1. cubic Na6PdF8 in Fm-3m: DFT-HSE06 unit cell volume 814.2 Å³, number of formula units Z 4
2. rock-salt BaTe in Fm-3m: PET-OMat-S (machine-learned potential) unit cell volume (8 atoms) 356.6 Å³, volume per atom 44.57 Å³